Calculated properties

crystal  symmetry  case  theory  result
Rh3Pd2PtO6  C2/m  -  HSE12s  density of states within about 0.4 eV of the Fermi energy 0.076 states/eV per atom; ω_max(Γ) of the simulation cell 750.7 cm⁻¹; ΔE_mix vs. R-3m RhPdO2 and R-3m RhPtO2 4.221 meV/atom
monoclinic zirconium oxide  -  lanthanum-for-zirconium substitution next to a magnesium-for-zirconium substitution  DFT-r2SCAN  E(d = 4.56 Å) − E(nearest pair) for q = -3 (lowest found) 0.10 eV
BaSiP2O8  C2/m  hydrogen in an interstitial position  r²SCAN with HSE06 band edges  charge-state transition level (1+/1-) referenced to the VBM 4.45 eV; charge-state transition level (1+/1-) under the CBM 2.95 eV
NbAgRb2Se4  Fddd  -  G0W0@r²SCAN (with r²SCAN's spin-orbit coupling added)  theoretical min. direct gap (G0W0, incl. SOC) 3.21 eV; theoretical minimum direct gap minus fundamental gap from G0W0 with spin-orbit coupling 0.07 eV
RbLaTeBr2  Cmcm  -  r²SCAN+rVV10  conduction-band effective mass 0.43 mₑ
Cd2K2Si2O7  P-31m  -  DFT-r2SCAN  oxygen 2p occupation number per atom 5.2; DOS-weighted average of E − E_VBM over occupied O 2p states -2.42 eV
FeC4N6  P4_2/mnm  -  DFT-PBEsol  V/N 13 Å^3/atom
ZnFeZr2  P4/mmm  -  DFT-r2SCAN  magnetic moment on the zirconium atom -0.45 μ_B; magnetic moment on the iron atom 2.06 μ_B; magnetic moment on the zinc atom -0.04 μ_B